famatinite Cu3SbS4 [I-42m] | HSE06 | calculated VBM–CBM gap: 0.42 eV; vs experimental value: band gap 0.74 eV (famatinite, 298 K)
CsGdCoO3 [Cmcm] | r2SCAN+U | calculated VBM–CBM gap: 1.60 eV
Ba2ScRhO6 [Fm-3m] | HSE06 | calculated VBM–CBM gap: 0.84 eV
Ge9Si [I-4] | HSE06 | calculated VBM–CBM gap: 0.89 eV